First-principles data

| Crystal | Symmetry | Case | Method | Remark | Result |
|---|---|---|---|---|---|
| Bi₃Al₅O₁₂ | Ia3̄d, cubic | - | r²SCAN | - | D_calc 6.86 g/cm³; energy above the convex hull of competing phases 59 meV per atom; crystal binding energy relative to isolated atoms 5.46 eV per atom |
| TaVAl₆ | P4/mmm, tetragonal | hafnium atom occupying a tantalum lattice site (Hf(Ta)), substitution level 1/4 | r²SCAN | - | density of states within about 0.4 eV of the Fermi energy 0.235 states/eV per atom |
| SrAc₂HfO₆ | R3, rhombohedral | - | r²SCAN | - | electron effective mass m* 0.41 m0 |
| La₂Pd₅Zn | I4mm, tetragonal | - | r²SCAN | - | absorptive part of the interband relative permittivity at 0.5 eV 39; absorptive part of the interband relative permittivity at 0.75 eV 37; absorptive part of the interband relative permittivity at 1 eV 34; absorptive part of the interband relative permittivity at 1.25 eV 33; absorptive part of the interband relative permittivity at 1.5 eV 24; absorptive part of the interband relative permittivity at 2 eV 15 |
| Y₂Rh₃PdGe₄ | P4̄m2, tetragonal | - | r²SCAN | - | electron occupation of the 4d subshell per yttrium atom 2.0; occupied Y 4d band center relative to the Fermi level -2.56 eV; electron occupation of the 4d subshell per rhodium atom 8.4; occupied Rh 4d band center relative to the Fermi level -2.94 eV; electron occupation of the 4d subshell per palladium atom 9.2; occupied Pd 4d band center relative to the Fermi level -3.88 eV |
| Au₂AsP₂ | C2/m, monoclinic | - | r²SCAN | - | absorptive part of the interband relative permittivity at 3 eV 16; absorptive part of the interband relative permittivity at 5 eV 12 |
| P6/mmm AlB2(0001) on P21 Te2O5(001) | - | - | r²SCAN+rVV10 | - | shortest interatomic distance across the interface 1.77 angstrom; interface dipole -1.07 eV |
| WNi₄ contact to ZnO(0001) | - | - | r²SCAN with HSE06 band edges | this method failed its lab check | n-type Schottky barrier height 0.08 eV; p-type Schottky barrier height 2.42 eV |